DFT results

Q: What does r2SCAN give for PdGa on aluminum arsenide (110)?
A: The interfacial energy σ is 0.99 J/m2.

Task: estimate the r2SCAN+rVV10 result for Hg2UO4 (P21/c) (no spin).
Answer: ρ 9.68 g/cm³ and cohesive energy 4.71 eV atom⁻¹

Q: What does GAM give for L12 Ni3Ti (#221)?
A: The lowest optical-branch frequency at the BZ center (negative for an imaginary mode) is 213.9 cm-1.

Q: What does r2SCAN+rVV10 with HSE06 band edges give for a film of cubic titanium carbide (100) on tetragonal gold(I) iodide (001) (remark: this method failed a lab check: a barrier's change between two metals on one substrate)?
A: The barrier height ΦBn is 1.42 eV and the barrier height ΦBp is 0.683 eV.

Q: What does rVV10 give for C4Br4S3 (P-1) (remark: doubtful)?
A: The mh* (harmonic average over directions) is 2.649 m_0.

Q: What does r2SCAN + SOC give for La3AlSe6 (Cmc21)?
A: The spin splitting of the valence band is 5 meV, the valence-band spin-splitting coefficient α is 0.07 eV Å and the spin splitting of the conduction band is 0.00 meV.

Task: estimate the r2SCAN result for Hg2AgYF8 (#97).
Answer: conduction-band effective mass 0.53 m_0

Task: estimate the r2SCAN result for RuCoO4 (#65).
Answer: shear modulus 130.2 GPa and Young's modulus of elasticity 337 GPa

Q: What does r2SCAN+rVV10 give for NaPmSe2 (R-3m)?
A: The conduction-band effective mass is 0.49 m_0.

Task: estimate the r2SCAN with HSE06 band edges result for Nb on Zr's site in CuInZrSe3 (Cmcm) (in the growth that favours it most).
Answer: formation energy ΔEf with the Fermi level at the center of the bandgap 0.70 eV

Q: What does r2SCAN give for monoclinic Mo2BaTeO9(001) surface (O-terminated, with Te beneath, from the bulk band edges)?
A: The surface electron affinity is 4.99 eV.

Task: estimate the r2SCAN result for GaNi2V2 (#65).
Answer: average V Bader charge 0.87 e, average Ni Bader charge -0.64 e and average Ga Bader charge -0.45 e